{"formula": "Cd2SeTe", "sg": "P-4m2", "xc": "PET-MAD-S 1.6+D3(BJ) (machine-learned potential)", "volume of the unit cell [Å³]": 125.7, "number of atoms in the cell": 4, "volume per atom [Å³]": 31.42}
{"formula": "Ag2USb2S6", "sg": "C2/m", "xc": "r2SCAN", "volume of the unit cell (Z = 2) [Å³]": 533.3}